Li6Cu4P5 (No. 82) / DFT-PBEsol / cell volume per atom: 14.0 Å^3/atom
YAgS2 (No. 109) / DFT (r2SCAN) / theoretical energy gap: 1.26 eV
ZrO(SO4) (C2/c) / DFT (r2SCAN) / ρ: 3.49 g cm⁻³ / E_hull (compound itself excluded from the hull): 45 meV atom⁻¹ / cohesive energy of the solid: 5.63 eV atom⁻¹
PbCl2-type ThS2 (No. 62) / HSEsol / theoretical direct band gap: 1.54 eV / ρ: 7.53 g cm⁻³ / E_hull (compound itself excluded from the hull): -115 meV atom⁻¹ [measured: density 7.3 g/cm³ (pycnometry)]
AgAsSe (No. 62) / r²SCAN+rVV10 / ρ: 5.77 g cm⁻³ / E_hull (compound itself excluded from the hull): 46 meV atom⁻¹ / cohesive energy of the solid: 3.04 eV atom⁻¹ / electronic DOS g(EF): 0.08 per eV per atom
Ge3BiGaTe6 (No. 160), +2.4% biaxial strain parallel to (0001), zero out-of-plane strain / rev-vdW-DF2 / strain energy: 8.759 meV atom⁻¹ / half-trace of the in-plane stress tensor (compression negative): 1.965 GPa
Tl3LaBr6 (No. 26) / DFT-PBE / cell volume per atom: 36.2 Å^3/atom
PbInI3 (No. 63), tellurium substitutional on iodine (TeI) / DFT (r2SCAN) / RT width of the acceptor PL band: 0.48 eV / defect Huang-Rhys factor S: 74.9